Within the study of a defect (r2SCAN, against HSE06's band edges), Te_{Si} in open-framework Si (Si24) is found to have a defect's formation energy in mid-gap, under the growth that favours it of 1.85 eV and a defect's formation energy in mid-gap on its cheapest site, under the growth that favours it of 1.82 eV.